First-principles data

Compound & Space group & System & Functional & Remark & Result \\
\hline
CaMg2Ni9 & R-3m & (01-12) slab, 3 Ni termination above Mg & r2SCAN & - & work function Φ 4.31 eV \\
AgIn2PSe2 & I-4m2 & - & r²SCAN+rVV10 & - & hole effective mass in the ab plane 0.58 mₑ; hole mass parallel to the c-axis 0.86 mₑ \\
YMg4Ag & Pmma & - & r2SCAN & - & yttrium 4d density of states at the Fermi energy per eV per yttrium atom 1.36; silver 4d density of states at the Fermi energy per eV per silver atom 0.025 \\
P42/nmc HfO2(101) on C2221 Y3TaO7(110) & - & - & r²SCAN+rVV10 with HSE06 band edges & - & ΔEv (HfO2 relative to Y3TaO7) -0.33 eV; ΔEc (HfO2 relative to Y3TaO7) 0.91 eV \\
AgBaO8S2 & P-1 & - & r2SCAN & - & ΔEf -1.71 eV/atom \\
monoclinic Nb2Se3 (10-1) grown on orthorhombic Ba2ZnBi2 (010) & - & - & r²SCAN+rVV10 & - & shortest film–substrate distance 3.11 angstrom; dipole-induced potential shift at the interface 1.87 eV \\
Ag2CaSn3 & P6/mmm & on the lattice of BaAg2Sn3 & PBEsol & without LO-TO splitting & highest phonon wavenumber at q = 0 (without LO–TO splitting) 157 cm⁻¹ \\
δ-lithium aluminate & - & - & r2SCAN & - & rate of change of the band gap with pressure 67.9 meV/GPa; theoretical change in band gap per unit volumetric strain -11.3 eV; theoretical derivative of the smallest direct gap with respect to ln V -11.1 eV; K 166 GPa \\
AgAu3Cs3 & Cmcm & - & r²SCAN+rVV10 & - & ΔEf -0.24 eV/atom \\
Au2Mg & Cmcm & - & r2SCAN & - & ε′(633 nm) -19; ε2 at 633 nm 7.9 \\
BiCa2MgN & P4/mmm & at 600 K & r2SCAN & metallic, and in good metals electrons carry most of the heat; the lattice part leaves out scattering by electrons, so may be too high & phononic part of the thermal conductivity 2.4 W m⁻¹ K⁻¹; phonon thermal conductivity of the isotopically pure crystal 2.4 W m⁻¹ K⁻¹; phonon thermal conductivity for a grain size of 100 nm 2.0 W m⁻¹ K⁻¹; lattice thermal diffusivity αL 1.3 mm²/s; isochoric heat capacity per unit volume 1.90 MJ/(m³ K); heat-capacity-weighted anharmonic linewidth (% of frequency) 5.4 \\
Sr3CaSn4O12 & Pm & at 600 K & r2SCAN & - & phononic part of the thermal conductivity 2.5 W m⁻¹ K⁻¹; phonon thermal conductivity of the isotopically pure crystal 2.5 W m⁻¹ K⁻¹; phonon thermal conductivity for a grain size of 100 nm 2.2 W m⁻¹ K⁻¹; lattice thermal diffusivity αL 0.85 mm²/s; isochoric heat capacity per unit volume 2.98 MJ/(m³ K); heat-capacity-weighted anharmonic linewidth (% of frequency) 6.2 \\
Sb3ScTe6 & R-3m & tellurium-on-antimony antisite & r²SCAN+rVV10 with HSE06 band edges & - & zero-phonon line for electron capture in charge state 0 0.68 eV; lattice reorganization energy λ (e⁻ capture, initial q = 0) 0.47 eV; average phonon energy for electron capture in charge state 0 7 meV; lower bound on the Huang–Rhys factor S for electron capture in charge state 0 64.9; classical barrier height Eb for radiationless electron capture at defect charge 0 0.02 eV \\
Ba2GaPt6Sb & C2/m & - & r2SCAN & - & compression modulus 99 GPa \\
BaYSi4N7 & P63mc & - & r²SCAN+rVV10 & - & total magnetic moment per atom 0.00 μB/atom \\
chromium antimony triselenide & Pnma & at 600 K & r²SCAN+rVV10 & - & median heat-carrier speed in the least thermally conductive direction 1.3 km/s; median heat-carrier lifetime in the least thermally conductive direction 11 ps \\
Ca2ZrTiSi2O10 & P-1 & Al on Ti's site, in the growth that favours it most & r²SCAN with HSE06 band edges & - & defect formation energy at the valence band maximum (q = 0) 1.73 eV; defect formation energy at the valence band maximum (q = -1) 3.04 eV \\
CoHf3 & Cmcm & - & r2SCAN & - & average volume per atom 19.2 A^3/atom \\
Ca2CoRhSn4 & Amm2 & (010) slab, Ca2CoRhSn4 termination above Ca2CoRhSn4 & r2SCAN & - & work function Φ 3.94 eV \\
Li3Rh2Zn & Fddd & - & r2SCAN & - & unscreened Drude ħω_p 3.20 eV; smallest principal Drude plasma energy ħω_p 2.17 eV; lowest plasmon energy ħω_pl 8.04 eV; αs (opaque sample) 42 %; T_lum (film thickness 10 nm) 20 %; hyperbolic window width 0.00 eV \\
cubic RbF (100) grown on monoclinic InGa3N4 (010) [wurtzite (11-20)] & - & - & r²SCAN+rVV10 & - & work of separation per unit area 0.852 J/m^2; shortest film–substrate distance 2.04 angstrom; dipole-induced potential shift at the interface -3.97 eV \\
Ag2Br7RbZn2 & R32 & - & r²SCAN+rVV10 shifted to the HSE06 gap & - & direct absorption onset at α = 1 μm⁻¹ 4.01 eV; theoretical absorption threshold measured from the band-gap energy 0.03 eV; direct absorption onset at α = 10 μm⁻¹ 4.91 eV; α_direct at λ = 589 nm 0.00 per μm; η_max of an ideal 0.5 μm thick solar cell (direct transitions only) 0.0 % \\
BrCl3H2U2 & P3m1 & - & r²SCAN+rVV10 & - & average partial charge on uranium by Bader partitioning 1.97 e; average partial charge on hydrogen by Bader partitioning -0.59 e; average partial charge on bromine by Bader partitioning -0.64 e; average partial charge on chlorine by Bader partitioning -0.71 e \\
L12 Cu3Pd & - & - & HSEsol & - & ΔEf -0.14 eV/atom \\
Ni2PtSi & P4/mmm & - & r2SCAN & - & total DOS at the Fermi energy calculated with SOC 0.38 per eV per atom; cohesive energy Ec including the spin-orbit interaction 5.17 eV/atom \\
IrS6V2 & P-1 & - & HSE06 & - & theoretical E_gap 1.27 eV \\
cubic PbS (100) grown on orthorhombic As2O5 (100) & - & - & r²SCAN+rVV10 & - & work of separation per unit area 0.99 J/m^2; shortest film–substrate distance 2.31 angstrom; dipole-induced potential shift at the interface -2.18 eV \\
cubic barium stannate & Pm-3m & (210) slab, half a plane of BaO termination above SnO2 & r2SCAN & - & E_surf 1.42 J/m^2 \\
Ag2In2SSe3 & C2 & holes & HSE06 + spin-orbit coupling & - & peak thermoelectric power factor per relaxation time at room temperature for a thermopower magnitude of 100 μV/K or more 6.4 ×10¹⁰ W/(m K² s) \\
O8Sr2Te3 & C2/c & electrons & HSE06 + spin-orbit coupling & - & 300 K Seebeck coefficient when doped to 1e+18 carriers per cubic centimeter -634 uV/K; 300 K Seebeck coefficient when doped to 1e+19 carriers per cubic centimeter -436 uV/K; 300 K Seebeck coefficient when doped to 1e+20 carriers per cubic centimeter -241 uV/K \\
amorphous WO3 & - & Co on W's site, mean over sites & r2SCAN & the same calculation in HSE06 failed its lab check; a learned potential made the glass & transition level (0/-3) above Ev 1.28 eV; transition level (0/-4) above Ev 1.54 eV \\
Nb5W & Cmmm & - & r2SCAN & - & unscreened Drude ħω_p 7.69 eV; smallest principal Drude plasma energy ħω_p 7.26 eV; lowest plasmon energy ħω_pl 11.43 eV; localized surface plasmon resonance quality factor −ε1/ε2 at 633 nm 0.10; αs (opaque sample) 31 %; T_lum (film thickness 10 nm) 20 % \\